Calculated properties

crystal, space group, theory, remark, formation energy [eV per atom]
orthorhombic CsRbAsP2, No. 69, r²SCAN+rVV10, -, -0.58
orthorhombic BeAlRhSe4, No. 74, r2SCAN, -, -0.78
monoclinic C15H14BrNO, No. 5, r²SCAN+rVV10, -, -0.07
orthorhombic IrAsTe, No. 31, PBEsol, doubtful: two programs disagree under PBEsol, -0.42
rhombohedral Ir7PtBi6Sb3S7, No. 146, r²SCAN+rVV10, -, -0.38
hexagonal ZrCuAl, No. 189, HSE06, doubtful: it includes the strain energy of another functional's geometry, -0.45
tetragonal KLiTe, No. 129, PBEsol+D3(BJ), -, -1.16
C10H12F4I2N2O2, P21/c, r²SCAN+rVV10, -, -0.36
rhombohedral ordered Ge0.75Sn0.25Te, No. 166, optB86b-vdW, doubtful: it includes the strain energy of another functional's geometry, -0.17
Pd6SnSb, P4/mmm, PBEsol, -, -0.47
orthorhombic Ca2Zn5Si, No. 63, r2SCAN, -, -0.33
monoclinic K7Fe4Te8, No. 9, r²SCAN+rVV10, -, -0.81
rhombohedral CaZrN2, No. 166, HSE06, -, -1.61
monoclinic AlB, No. 12, r2SCAN, -, -0.01
tetragonal RuFe3Zn4, No. 123, r2SCAN, -, 0.08
Sc5IrIn4, P4/mmm, PET-OMat-S (machine-learned potential), -, -0.57